First-principles data

1T-NbS2; GFN1-xTB (tight binding) (remark: doubtful: it relaxed to a cell whose proportions differ from the given one's by over 8%); volume of the conventional unit cell 46.00 Å³; number of formula units Z 1; volume per atom 15.33 Å³
Ni3Sn2Bi2 (C2/m, #12); r²SCAN; volume of the conventional unit cell 270.5 Å³; number of formula units Z 2